At the r²SCAN level, F7 Ir1 Yb1 (space group P21, No. 4) shows a hole effective density of states (Nv) at room temperature of 8.4e+20 cm^-3, an E(VB) − E(VB−1) in the spin channel of the valence-band maximum of 0.00 eV and an energy spacing ΔE between the α- and β-spin valence-band tops of 0.35 eV.
At the r2SCAN+U level, O7 Ti2 V2 (space group P1, No. 1) shows a hole effective density of states (Nv) at room temperature of 1.5e+20 cm^-3, an E(VB) − E(VB−1) in the spin channel of the valence-band maximum of 0.13 eV and an energy spacing ΔE between the α- and β-spin valence-band tops of 2.81 eV.
At the r2SCAN+rVV10 level, Cl6 K1 Na1 Pu1 (space group P-31c, No. 163) shows a hole effective density of states (Nv) at room temperature of 2.4e+20 cm^-3, an E(VB) − E(VB−1) in the spin channel of the valence-band maximum of 0.00 eV and an energy spacing ΔE between the α- and β-spin valence-band tops of 0.78 eV.
At the r²SCAN level, F6 Li1 Na1 Tc1 (space group P-31c, No. 163) shows a hole effective density of states (Nv) at room temperature of 2.7e+21 cm^-3, an E(VB) − E(VB−1) in the spin channel of the valence-band maximum of 0.00 eV and an energy spacing ΔE between the α- and β-spin valence-band tops of 2.76 eV.